Calculated properties

Ca2CrN3 in P-1, (010) surface, ending in Ca over N, from the bulk band edges | r2SCAN meta-GGA (remark: The ionisation energy lies outside the usual range, so it may be wrong) | surface electron affinity: 0.71 eV
ordered Cd0.5Zn0.5Se0.5S0.5 in #156, (10-10) facet, CdSe termination above ZnS, from the bulk band edges | r2SCAN meta-GGA | surface electron affinity: 4.25 eV
CuAu-ordered GaAs0.5P0.5 in #115, (001) facet, half a plane of Ga termination above P, from the bulk band edges | r2SCAN meta-GGA | surface electron affinity: 3.43 eV
CoB in Pnma, (110) surface, 6.5 Å film | r2SCAN meta-GGA | surface electron affinity: 5.15 eV
wurtzite-stannite CdCu2SiS4, (010) facet, 2 S termination above 2 Cu, from the bulk band edges | r2SCAN meta-GGA | surface electron affinity: 3.77 eV
La6WO12 in R-3, (0001) surface, ending in 3 O over 3 O and 3 La, from the bulk band edges | HSE06 hybrid DFT | surface electron affinity: 1.84 eV
Cu4Gd4Rb2S9 in #12, (001) facet, RbCuS termination above S, from the bulk band edges | HSE06 hybrid DFT | surface electron affinity: 2.88 eV
lanthanum titanium trioxide in #12, (001) facet, 11.7 Å slab | r2SCAN meta-GGA | surface electron affinity: 2.53 eV
ordered Ga0.2Al0.8P0.2As0.8 in #8, (010) facet, 6.0 Å slab | DFT-LDA | surface electron affinity: 5.22 eV
C20H12Cd3N14S6 in #2, (11-1) facet, S termination above S and HS, from the bulk band edges | r2SCAN+rVV10 | surface electron affinity: 3.98 eV
NbTa2O6 in #136, (101) facet, 8.6 Å slab | DFT (PBEsol) | surface electron affinity: 4.66 eV
BiMnCsCl6 in #149, (11-20) facet, 10.2 Å slab | AM05 | surface electron affinity: 3.56 eV